{"formula": "orthorhombic ScCdGaAl", "sg": "Pmmm, no. 47", "xc": "r²SCAN", "mean atomic volume [Å^3/atom]": 18.4}
{"formula": "Ba2MgH6", "sg": "Fm-3m", "xc": "r²SCAN+D3(BJ)", "formation energy [eV per atom]": -0.58}
{"formula": "rhombohedral Na2UTiO6", "sg": "R3, no. 146", "xc": "r²SCAN", "separation between the self-trapped electron level and the bottom of the conduction band [eV]": 1.66, "self-trapping energy of the electron polaron [eV]": 0.84}
{"formula": "tetragonal LaAg2SnGe", "sg": "I4mm, no. 107", "xc": "r²SCAN", "maximum ρλ over the transport axes [×10⁻¹⁶ Ω m²]": 24.5}
{"formula": "Pt2CuIn", "sg": "I4/mmm", "xc": "r²SCAN", "B0 [GPa]": 191}
{"formula": "Y4ZrZn5", "sg": "P4/mmm", "xc": "r²SCAN", "4d orbital population per Y atom (occupied states)": 2.5, "centroid of the occupied Y 4d PDOS (EF = 0) [eV]": -1.75, "4d orbital population per Zr atom (occupied states)": 3.5, "centroid of the occupied Zr 4d PDOS (EF = 0) [eV]": -1.60, "3d orbital population per Zn atom (occupied states)": 9.9, "centroid of the occupied Zn 3d PDOS (EF = 0) [eV]": -7.20}
{"formula": "monoclinic CaCu3Sn2", "sg": "C2/m, no. 12", "xc": "r²SCAN", "D(EF) with spin-orbit interaction [per eV per atom]": 0.35}
{"formula": "LaBO3", "sg": "P-1", "xc": "r²SCAN", "C24 [GPa]": -18.3, "C25 [GPa]": 4.4, "C26 [GPa]": -35.4, "C34 [GPa]": -30.2, "C35 [GPa]": -25.6, "C36 [GPa]": -6.7}
{"formula": "rhombohedral PbMn3(CO3)4", "sg": "R32, no. 155", "xc": "r²SCAN+U", "mean atomic volume [Å^3/atom]": 11.5}
{"formula": "hexagonal W2SeS3", "sg": "P-6m2, no. 187", "case": "conduction electrons", "xc": "r²SCAN with spin–orbit coupling", "remark": "The undoped crystal's own electrons and holes change the coefficient by 10 μV/K or more up to 10¹⁸ per cm³ at 900 K, and the second set's often at heavier doping and lower temperature too. Those values hang on the gap, and on giving electrons and holes the same relaxation time. r2SCAN usually makes a gap too narrow. HSE06 gives these bands a gap of 1.14 eV", "300 K Seebeck coefficient when doped to 1e+18 carriers per cubic centimeter [μV K⁻¹]": -564, "300 K Seebeck coefficient when doped to 1e+19 carriers per cubic centimeter [μV K⁻¹]": -368, "300 K Seebeck coefficient when doped to 1e+20 carriers per cubic centimeter [μV K⁻¹]": -184, "300 K Seebeck coefficient when doped to 1e+21 carriers per cubic centimeter [μV K⁻¹]": -59}
{"formula": "tetragonal Fe4Zn", "sg": "I4/m, no. 87", "xc": "r²SCAN", "B0 [GPa]": 150}
{"formula": "Rb10MnGa3Al6O20(OH)4", "sg": "P1", "xc": "HSE", "theoretical smallest valence-to-conduction band separation at the same k-point [eV]": 1.55, "theoretical fundamental gap including spin–orbit effects [eV]": 1.52}